Computed values

| Formula | Symmetry | Theory | R2SCAN gap without the coupling [eV] |
|---|---|---|---|
| PtGeTe | Pca21 | DFT (r2SCAN) | 0.19 |
| CsNaTlBr<sub>3</sub> | P2<sub>1</sub>/m, #11 | DFT (r2SCAN) | 3.91 |